[DFT (r2SCAN)] TbYSe2 [R-3m] (remark: 4f moments left out): magnetic moment = 0.00 μB per formula unit
[DFT (r2SCAN)] Pd4ZnAl3 [#146]: total spin moment = 0.00 μB/formula unit
[r²SCAN+U+rVV10] MnGe2Se4 [R-3m]: total spin moment per formula unit = 0.00 μB
[r²SCAN+rVV10] CuHg2AlSe4 [#121]: total magnetic moment per formula unit = 0.00 μB
[DFT (r2SCAN)] cubic perovskite SrRuO3: total spin moment = 2.14 μB/formula unit
[DFT (r2SCAN)] TiTa7Fe4Ir6Sn8 [#115]: total magnetic moment = 0.00 μB/formula unit
[DFT (r2SCAN)] NaCuF4 [I4/mcm]: total magnetic moment per formula unit = 0.00 μB
[DFT (r2SCAN)] KTaS3 [#36]: magnetic moment = 0.00 μB per formula unit
[PBE0] Li2BeGeO4 [#82]: total spin moment = 0.00 μB/formula unit
[r²SCAN+U] CeMo2O7 [#139]: total spin moment = 0.00 μB per formula unit
[r²SCAN+U+rVV10] CsCu5O3 [#166]: total spin moment per formula unit = 0.00 μB
[PBEsol+SOC] Ag2MnSnBr6 [#148] (remark: other calculations of this phase find no net moment): total magnetic moment = 5.00 μB/formula unit
[DFT-PBEsol] PuPt [#166] (remark: not the ground state): total spin moment = 4.33 μB/formula unit
[hybrid DFT (HSE06)] BaSn2O5 [#64]: magnetic moment = 0.00 μB/formula unit
[DFT (r2SCAN)] CuCo2O4 [#160]: total spin moment = 0.00 μB per formula unit
[SOGGA] MoMnIrSi [Imm2] (remark: another spin order may be lower): magnetic moment = 2.14 μB/formula unit
[r²SCAN+rVV10] InTeBr [Pnnm]: magnetic moment = 0.00 μB/formula unit
[r²SCAN+rVV10] C11H10Cl2N2NiO [P-1]: magnetic moment = 2.00 μB per formula unit
[DFT (r2SCAN)] PbLaAlS4 [P21]: magnetic moment per formula unit = 0.00 μB
[r²SCAN+rVV10] Ba2FeP2 [#72] (remark: the magnetic order is undecided): net moment per formula unit = 0.00 μB
[DFT (r2SCAN)] Be2Pb2SbP3 [#5]: total spin moment = 0.00 μB per formula unit
[DFT (r2SCAN)] sternbergite (AgFe2S3) [Cmce]: total spin moment per formula unit = 0.00 μB
[DFT (r2SCAN)] CsGaTeS [#12]: net moment per formula unit = 0.00 μB
[DFT (r2SCAN)] Ce2NiS4 [P21/m]: total spin moment per formula unit = 1.16 μB
[DFT-PBEsol] AgLaO2 [#166]: magnetic moment = 0.00 μB/formula unit
[r²SCAN+U] LiTiSi2O6 clinopyroxene [#15]: net magnetic moment = 0.00 μB per formula unit
[r²SCAN+rVV10] Tl2HfF6 [#225]: magnetic moment = 0.00 μB per formula unit
[r²SCAN+U] Bi2NiSbO8 [#65]: magnetic moment per formula unit = 0.00 μB
[DFT (r2SCAN)] Co3Ga2Al2 [#166]: total magnetic moment = 0.00 μB per formula unit
[DFT (r2SCAN)] kagome Fe3Sn2 [#166]: magnetic moment = 7.33 μB per formula unit
[r²SCAN+rVV10] V2MoSeTe5 [#8] (remark: other calculations of this phase find no net moment): magnetic moment per formula unit = 1.99 μB
[DFT (r2SCAN)] Th4AlP3 [#221]: magnetic moment = 0.00 μB per formula unit